Computed values

At the r2SCAN meta-GGA level, Lu2TiO5 [Pnma] shows a field gradient Vzz (Ti) of -4.89 ×10²¹ V/m², a field gradient's asymmetry (Ti) of 0.13, a quadrupole coupling size (Ti) of 29.2 MHz and a highest NQR line (Ti) of 6.24 MHz.